- periclase (MgO): r2SCAN+U crystallographic density D<sub>x</sub> 3.60 g/cm3 [experiment: density 3.58 g/cm³ (Irtran 5)]
- C<sub>17</sub>H<sub>14</sub>Cu<sub>2</sub>I<sub>2</sub>NP (#2): r2SCAN+rVV10 shifted to the HSE06 gap RI (long-wavelength limit) 1.94, electronic part of the relative permittivity (ε<sub>el</sub>) 3.76, real refractive index (589 nm) 2.02, double refraction at long wavelengths 0.102, birefringence at 589 nm 0.104, Abbe number V<sub>d</sub> 13
- CuAl<sub>2</sub>O<sub>4</sub> (#141), P<sub>Al</sub>, on 1 of 8 sublattice sites: HSE electronic DOS in a window of about ±0.4 eV centered on the Fermi energy 0.125 states/eV per atom, spin polarization near the Fermi level -100 %, net spin magnetization integrated over the cell 2 Bohr magnetons, maximum atom-resolved spin moment 0.479 Bohr magnetons
- NiRhIn2 (Fm-3m): GGA-PBEsol mean atomic volume 16 Å³ per atom
- C<sub>6</sub>H<sub>15</sub>NO<sub>4</sub> (#5): r2SCAN+rVV10 principal EFG component V<sub>zz</sub> at the N site 2.12 ×10²¹ V/m², (V<sub>xx</sub> − V<sub>yy</sub>)/V<sub>zz</sub> at the N site 0.20, unsigned quadrupole coupling constant (QCC) of N 1.05 MHz, highest-frequency N NQR line 0.838 MHz
- Ca3MgSnTe5 (P3m1), interstitial H: r2SCAN+rVV10, against HSE06's band edges donor ionization energy 0.95 eV, acceptor level above the VBM 0.28 eV, deepest defect transition level, from the nearer of the VBM and CBM 0.28 eV, ΔE<sub>form</sub>(H_i, q = +1) at the VBM 1.55 eV
- HfRhAs (#62), Si<sub>As</sub>, on 1 of 8 sublattice sites: GGA-PBEsol electronic DOS in a window of about ±0.4 eV centered on the Fermi energy 0.357 states/eV per atom
- GdPtAl (#62): r²SCAN calculated energy gap 0.0 eV
- Sr<sub>5</sub>TaN<sub>5</sub> (#57): r²SCAN principal EFG component V<sub>zz</sub> at the Ta site -14.9 ×10²¹ V/m², (V<sub>xx</sub> − V<sub>yy</sub>)/V<sub>zz</sub> at the Ta site 0.40, unsigned quadrupole coupling constant (QCC) of Ta 1143 MHz, highest-frequency Ta NQR line 241 MHz
- K<sub>3</sub>Ca<sub>2</sub>HgF<sub>9</sub> (#164): r2SCAN shifted to the HSE06 gap direct absorption onset at α = 1 μm⁻¹ 7.05 eV, calculated absorption onset energy minus bandgap 1.43 eV, direct absorption onset at α = 10 μm⁻¹ 7.21 eV, α at 589 nm (direct transitions only) 0.00 per μm, ideal solar cell efficiency η (thickness L = 0.5 μm, direct absorption) 0.0 %
- Sc3In2Te6 (C2/m): r2SCAN+rVV10 L* 71, a* -2, CIE 1976 b* coordinate -1, CIELAB chroma C* 3
- KNa2TlBrCl3 (Pm), -1.5% biaxial strain in the (001) plane: r²SCAN lowest optical phonon frequency at Γ (imaginary shown as negative) 46.37 cm⁻¹
- Ba<sub>2</sub>HfO<sub>4</sub> (#139): r²SCAN average Ba vibrational frequency ω<sub>av</sub> 103 cm⁻¹, average Hf vibrational frequency ω<sub>av</sub> 166 cm⁻¹, average O vibrational frequency ω<sub>av</sub> 348 cm⁻¹
- Ca<sub>2</sub>PdZn<sub>4</sub>Ge<sub>3</sub> (#115): r²SCAN absorption cross section per unit volume of a small sphere in water from 400 to 700 nm 11 μm²/μm³, absorption cross section per unit volume of a small sphere in water from 700 to 1350 nm 8.2 μm²/μm³
- Ba2MgPd4In3 (P-4m2): r²SCAN interband imaginary permittivity ε″ at 0.5 eV 55, interband imaginary permittivity ε″ at 0.75 eV 37, interband imaginary permittivity ε″ at 1 eV 33, interband imaginary permittivity ε″ at 1.25 eV 27, interband imaginary permittivity ε″ at 1.5 eV 20, interband imaginary permittivity ε″ at 2 eV 11
- Sr<sub>2</sub>Sn (#62): HSEsol calculated energy gap 0.5 eV